Simulation summary

Crystal, Symmetry, System, Theory, Result
intermetallic ScNi4Cu, F-43m, -, r2SCAN, log-log slope of magnetic moment versus volume 17.4; bulk modulus under hydrostatic loading 160 GPa
intermetallic ScPdGa4, Cmcm, -, r2SCAN, Pd NQCC (absolute value) 48.1 MHz; frequency of the uppermost Pd NQR line 13.9 MHz
lithium iridium sulfide (LiIrS2), P-3m1, -, r2SCAN, Debye characteristic temperature from elastic data 342.1 K
LaAlGe (lanthanum aluminum germanide), P6_3/mmc, -, r2SCAN, electric field gradient (EFG) Vzz at aluminum nuclei -0.88 ×10²¹ V/m²; ηQ(Al) 0.00; Al NQCC (absolute value) 3.12 MHz; frequency of the uppermost Al NQR line 0.936 MHz; electric field gradient (EFG) Vzz at germanium nuclei -2.75 ×10²¹ V/m²; ηQ(Ge) 0.00
Cu2CdSnSe2S2, C2, Sb on Sn's site, r2SCAN with HSE06 band edges, (0/+) CTL above the VBM 0.64 eV; (0/+) CTL below the CBM 0.22 eV
lithium tantalum selenide (Li2Ta7Se12), P-31m, -, r2SCAN, rigidity modulus 51 GPa; Young's modulus (Y) 123 GPa
In6AlP5As2, R3m, -, PET-OMat-S (machine-learned potential), lowest q = 0 optical phonon frequency ν_opt (minus sign if imaginary) 28.87 cm^-1; average κL at room temperature 23.79 W/mK; κ_lat ⊥ c at room temperature 26.30 W/mK; c-axis lattice thermal conductivity at room temperature 18.76 W/mK; lattice thermal conductivity (κxx + κyy + κzz)/3 at room temperature with one isotope per element 23.86 W/mK
RhSi on top of AlGaAs2(001), -, -, r2SCAN, γ_int 1.26 J/m^2
K2U2HfTe6, C2/m, -, r2SCAN+rVV10, size of the spin moment per uranium atom with spin-orbit interaction included 2.55 μ_B; size of the spin moment per hafnium atom with spin-orbit interaction included 0.16 μ_B; total spin moment (SOC included) 5.78 μB per formula unit
CrV(PO4)2, P1, -, r2SCAN+U, rigidity modulus 63.8 GPa; Young's modulus (Y) 169 GPa; Poisson ratio (ν) 0.33; D_calc 3.47 g cm⁻³; bulk modulus under hydrostatic loading 161 GPa; elastic anisotropy index Aᵁ 0.12
K2NaAsO4, P21/m, -, r2SCAN, electron density-of-states effective mass 0.48 m0; effective conduction band density of states (300 K) 8.2e+18 cm⁻³; energy distance from the lowest conduction band to the next 1.89 eV; hole effective mass mh* 5.5 m0; mdh* 10 m0; effective density of states in the valence band at room temperature 8e+20 cm⁻³
CuAl2Se3S, P1, -, r2SCAN, net magnetic moment μ 0.14 Bohr magnetons per atom